Simulation summary

## InPO₄ (Cmmm)
DFT-PBEsol results
cell volume: 120.2 Å³
number of formula units Z: 2

## InAlSiS₄ (P4̄2c)
DFT (r2SCAN) results
volume of the conventional unit cell (Z = 2): 353.2 Å³

## Au2HgGeS2Te2 (C2)
LC-ωPBE results
unit cell volume (Z = 2): 457.6 Å³

## Co₂PdNi₆ (C2/m)
MACE-MPA-0 (machine-learned potential) results
volume of the unit cell (Z = 2): 207.3 Å³

## Sr₃Bi₂ (P3̄m1)
DFT (r2SCAN) results
volume of the conventional unit cell: 204.3 Å³
number of formula units Z: 1

## Hf5Sn3 (P63/mcm)
AM05 results
unit cell volume: 340.0 Å³
number of formula units Z: 2

## LaAl₂Si₂ (P3̄m1)
DFT-PBEsol results
unit-cell volume (Z = 1): 106.2 Å³

## cubic VC
DFT-PBEsol results
volume of the unit cell (8 atoms): 70.50 Å³

## NbVAl6 (P4/mmm)
DFT-PBEsol results
unit cell volume: 120.4 Å³
number of formula units Z: 1

## Pb₂HgSSe₂ (P3m1)
r2SCAN+SOC results
conventional cell volume (6 atoms): 206.0 Å³

## V₃AgO₆ (P2)
PBE+U results
conventional cell volume: 296.4 Å³
number of atoms in the cell: 20

## K₂Zn₃H₈ (Pc)
DFT (r2SCAN) results
volume of the unit cell: 379.9 Å³
number of atoms in the cell: 26

## RbH2CdOI3 (Cc)
DFT-PBEsol results
conventional cell volume (Z = 4): 954.9 Å³

## Ba5Ga4Te4S7 (Imm2)
r2SCAN+rVV10 results
conventional cell volume: 1178 Å³
number of atoms in the cell: 40

## fcc Rh
DFT (LDA) results
unit cell volume: 52.90 Å³
number of atoms in the cell: 4

## ordered Mg₀.₅Cd₀.₅Se (Pmn2₁)
SCAN+rVV10 results
volume of the conventional unit cell (8 atoms): 200.3 Å³

## TaSnSe4 (P2/m)
rev-vdW-DF2 results
unit cell volume (Z = 1): 153.9 Å³
volume per atom: 25.65 Å³

## TaRu₃Si₂ (P4/mmm)
PET-OMat-S (machine-learned potential) results
conventional cell volume (6 atoms): 82.19 Å³
volume per atom: 13.70 Å³

## La₂PtGeO₆ (R3̄)
MACE-MPA-0 (machine-learned potential) results
cell volume (hexagonal axes): 397.7 Å³
number of atoms in the cell: 30

## Ag₈GaRh₇S₁₆ (C2/m)
r2SCANh results
unit cell volume (Z = 2): 1238 Å³

## CSi3 (P3m1)
HISS results
volume of the unit cell (12 atoms): 174.6 Å³
volume per atom: 14.55 Å³

## MgTe (R3m)
mBEEF results
unit cell volume (hexagonal axes): 607.5 Å³
number of formula units Z: 9

## Cd₂Hg₂SSe₂Te (Amm2)
PET-OMat-S (machine-learned potential) results
unit cell volume: 495.0 Å³
number of atoms in the cell: 16

## SrO₂·8H₂O (P2/c)
DFT (r2SCAN) results
cell volume (54 atoms): 439.0 Å³
volume per atom: 8.130 Å³